Simulation summary

According to r²SCAN, FeSi-type ReSi has a wavelength of the reflectance dip of 720 nm and a minimum reflectance of the dip of 32 %.
At the r²SCAN level, V₄MnRu (Cmmm) shows an electric field gradient (EFG) V_zz at manganese nuclei of -1.38 ×10²¹ V/m², a Mn quadrupolar asymmetry parameter η_Q of 0.09, an abs(C_Q) for Mn of 11.0 MHz, a highest nuclear quadrupole resonance frequency of manganese of 3.30 MHz, an electric field gradient (EFG) V_zz at ruthenium nuclei of -2.31 ×10²¹ V/m² and a Ru quadrupolar asymmetry parameter η_Q of 0.09.
According to r2SCAN+rVV10 with HSE06 band edges, substitutional Te on the Sb site in BiSb₃Se₆ (P2₁/m) (2e (0.35, 0.25, 0.93), under optimal growth conditions for forming this defect) has a defect formation energy at mid-gap of 0.31 eV.
At the r²SCAN level, RuZn₃ (I4/mmm) shows a one-dimensional rms displacement of Ru atoms at 298 K of 0.070 angstrom and a one-dimensional rms displacement of Zn atoms at 298 K of 0.080 angstrom.
According to r²SCAN, Mg₈Sn₂Bi (C2/m) has a worst-axis ρ_0λ of 25.1 ×10⁻¹⁶ Ω m².
At the r²SCAN level, CrMnFeAl (R3m) shows an abs(C_Q) for Al of 1.28 MHz and a highest nuclear quadrupole resonance frequency of aluminum of 0.383 MHz.
At the r²SCAN level, PdPt₂ (I4/mmm) shows a mean Pd spin moment together with the spin it induces in its surroundings of 0.39 Bohr magnetons.
According to HSE06, Ca2CdSe3 (Immm) has a computed bandgap of 1.15 eV.